DFT-PBE predicts that HfW$_5$CN$_5$ (P3m1, no. 156) has a volume of the unit cell of 126.7 Å³ and a number of atoms in the cell of 12.
rev-vdW-DF2 predicts that monoclinic copper monoxide (C2/c, no. 15) has a conventional cell volume (Z = 4) of 87.92 Å³.
DFT-PBEsol gives BaLa$_2$O$_4$ (Cmcm, no. 63) a volume of the unit cell of 501.3 Å³ and a number of formula units Z of 4.
PET-OMAD-S (machine-learned potential) predicts that Cs2SnBrI5 (I4mm) has a volume of the conventional unit cell (Z = 2) of 751.2 Å³ and a volume per atom of 41.73 Å³.
r2SCAN+rVV10 predicts that Li2SO4·H2O (P21) has a unit cell volume of 197.8 Å³ and a number of formula units Z of 2.
DFT-PBE gives CdHgS$_2$ (P$\bar{4}$m2, no. 115) a volume of the conventional unit cell of 105.8 Å³ and a number of atoms in the cell of 4.
DFT-r2SCAN predicts that CoNi$_2$Ge$_2$ (P2$_1$/m, no. 11) has a cell volume of 123.0 Å³ and a number of atoms in the cell of 10.
DFT-PBEsol predicts that BaSrCdP$_2$ (Cmc2$_1$, no. 36) has a cell volume (Z = 4) of 551.9 Å³.